Calculated properties

Task: estimate the r2SCAN, from the optical spectrum result for SrInSn2 (P4/mmm, No. 123).
Answer: ωp,intra 7.21 eV

Task: estimate the r2SCAN, from the optical spectrum result for Mg3Cd (I4/mmm).
Answer: ωp,intra 8.08 eV

Task: estimate the PBEsol, from the optical spectrum result for Y5Ru2Ge (I4/mcm, No. 140) (wavelength: 633, thickness: 10).
Answer: ωp,intra 2.44 eV

Q: What does r2SCAN, from the optical spectrum give for K2Ag2Cl (P4/mmm)?
A: The ωp,intra is 4.73 eV.

Q: What does r2SCAN, from the optical spectrum give for ThCl2 (P-3m1, No. 164)?
A: The ωp,intra is 3.33 eV.

Task: estimate the r2SCAN, from the optical spectrum result for LiRuGa2 (Fm-3m, No. 225).
Answer: ωp,intra 6.72 eV

Task: estimate the r2SCAN+rVV10, from the optical spectrum result for BaZnSb2 (P4/nmm, No. 129).
Answer: ωp,intra 4.25 eV

Task: estimate the r2SCAN, from the optical spectrum result for AcB6 (Im-3m, No. 229).
Answer: ωp,intra 6.97 eV

Task: estimate the r2SCAN+rVV10, from the optical spectrum result for LuPtZn (Pnma, No. 62).
Answer: ωp,intra 4.37 eV

Q: What does r2SCAN+rVV10, from the optical spectrum give for Os2B3 (P6_3/mmc, No. 194)?
A: The ωp,intra is 4.94 eV.

Task: estimate the r2SCAN, from the optical spectrum result for CaCuGe (P-6m2).
Answer: ωp,intra 5.26 eV

Q: What does r2SCAN+rVV10, from the optical spectrum give for CsTlC4 (Immm, No. 71)?
A: The ωp,intra is 4.38 eV.